Calculations on CsTlZn2Cl6 (C2/c, #15) with r²SCAN+rVV10 yield an average net Bader charge per Cs atom of 0.89 e, an average net Bader charge per Tl atom of 0.76 e, an average net Bader charge per Zn atom of 1.18 e and an average net Bader charge per Cl atom of -0.67 e. With r2SCAN meta-GGA, we obtain for SrRh2As2 (I4/mmm, #139) an average net Bader charge per Sr atom of 1.43 e, an average net Bader charge per Rh atom of -0.29 e and an average net Bader charge per As atom of -0.42 e. With r2SCAN meta-GGA, we obtain for Mg3AgAu2 (P-3m1, #164) an average net Bader charge per Mg atom of 1.60 e, an average net Bader charge per Ag atom of -1.03 e and an average net Bader charge per Au atom of -1.88 e. Calculations on Rb3Pu2HfTe6 (C2/m, #12) with r²SCAN+rVV10 yield an average net Bader charge per Rb atom of 0.77 e, an average net Bader charge per Pu atom of 1.51 e, an average net Bader charge per Hf atom of 1.88 e and an average net Bader charge per Te atom of -1.20 e. With r2SCAN meta-GGA, we obtain for TbNiGa2 (Cmcm, #63) an average net Bader charge per Tb atom of 1.50 e, an average net Bader charge per Ni atom of -0.83 e and an average net Bader charge per Ga atom of -0.33 e. With r2SCAN meta-GGA, we obtain for V12RuSi3 (Pmmm, #47) an average net Bader charge per V atom of 0.53 e, an average net Bader charge per Ru atom of -1.97 e and an average net Bader charge per Si atom of -1.47 e. Calculations on PbFCl-type LaSF with r2SCAN meta-GGA yield an average net Bader charge per La atom of 2.10 e, an average net Bader charge per S atom of -1.27 e and an average net Bader charge per F atom of -0.83 e. Calculations on Ag2BiF5 (Pnma) with r2SCAN meta-GGA yield an average net Bader charge per Ag atom of 0.80 e, an average net Bader charge per Bi atom of 2.24 e and an average net Bader charge per F atom of -0.77 e. With r2SCAN meta-GGA, we obtain for CeS (Fm-3m) an average net Bader charge per Ce atom of 1.56 e and an average net Bader charge per S atom of -1.56 e. Calculations on NaGaS2 (I-42d, #122) with r2SCAN meta-GGA yield an average net Bader charge per Na atom of 0.87 e, an average net Bader charge per Ga atom of 1.34 e and an average net Bader charge per S atom of -1.10 e. With r²SCAN+U, we obtain for Tl2HgUBr6 (P1, #1) an average net Bader charge per Tl atom of 0.72 e, an average net Bader charge per Hg atom of 0.03 e, an average net Bader charge per U atom of 2.25 e and an average net Bader charge per Br atom of -0.62 e. With r2SCAN meta-GGA, we obtain for Rb2GeSi3O9 (P6_3/m, #176) an average net Bader charge per Rb atom of 0.88 e, an average net Bader charge per Ge atom of 2.70 e, an average net Bader charge per Si atom of 3.33 e and an average net Bader charge per O atom of -1.60 e. Calculations on Tl2NpF6 (Cmcm, #63) with r²SCAN+U yield an average net Bader charge per Tl atom of 0.89 e, an average net Bader charge per Np atom of 2.83 e and an average net Bader charge per F atom of -0.77 e. With r2SCAN meta-GGA, we obtain for Zr4InPN2 (P-6m2, #187) an average net Bader charge per Zr atom of 1.64 e, an average net Bader charge per In atom of -0.99 e, an average net Bader charge per P atom of -1.61 e and an average net Bader charge per N atom of -1.97 e. Calculations on NaCaBeF5 (C2/c) with r2SCAN meta-GGA yield an average net Bader charge per Na atom of 0.92 e, an average net Bader charge per Ca atom of 1.68 e, an average net Bader charge per Be atom of 1.78 e and an average net Bader charge per F atom of -0.88 e. With r2SCAN meta-GGA, we obtain for Ca5Sn3 (P6_3/mcm, #193) an average net Bader charge per Ca atom of 1.34 e and an average net Bader charge per Sn atom of -2.23 e. Calculations on TmPtSi (Pnma, #62) with r2SCAN meta-GGA yield an average net Bader charge per Tm atom of 1.71 e, an average net Bader charge per Pt atom of -1.82 e and an average net Bader charge per Si atom of 0.11 e. With r²SCAN+rVV10, we obtain for C11H12N2O3S (P-1, #2) an average net Bader charge per C atom of 0.37 e, an average net Bader charge per H atom of 0.18 e, an average net Bader charge per O atom of -1.23 e, an average net Bader charge per N atom of -1.30 e and an average net Bader charge per S atom of -0.04 e. With r2SCAN meta-GGA, we obtain for MgZrCoRh (P4mm, #99) an average net Bader charge per Mg atom of 1.56 e, an average net Bader charge per Zr atom of 1.48 e, an average net Bader charge per Co atom of -1.36 e and an average net Bader charge per Rh atom of -1.69 e. Calculations on Zr4Bi3 (I-43d, #220) with r2SCAN meta-GGA yield an average net Bader charge per Zr atom of 1.08 e and an average net Bader charge per Bi atom of -1.44 e. With r2SCAN meta-GGA, we obtain for hexagonal Li2O2 an average net Bader charge per Li atom of 0.89 e and an average net Bader charge per O atom of -0.89 e. Calculations on CrTaMoO6 (C2/c, #15) with r²SCAN+U yield an average net Bader charge per Cr atom of 1.87 e, an average net Bader charge per Ta atom of 3.00 e, an average net Bader charge per Mo atom of 2.45 e and an average net Bader charge per O atom of -1.22 e. Calculations on Tutton salt (NH4)2Ni(SO4)2·6H2O with r²SCAN+U+rVV10 yield an average net Bader charge per N atom of -1.19 e, an average net Bader charge per H atom of 0.59 e, an average net Bader charge per Ni atom of 1.41 e, an average net Bader charge per S atom of 4.07 e and an average net Bader charge per O atom of -1.35 e. With r²SCAN+U, we obtain for SrCo2(AsO4)2 (R-3) an average net Bader charge per Sr atom of 1.71 e, an average net Bader charge per Co atom of 1.45 e, an average net Bader charge per As atom of 2.76 e and an average net Bader charge per O atom of -1.27 e.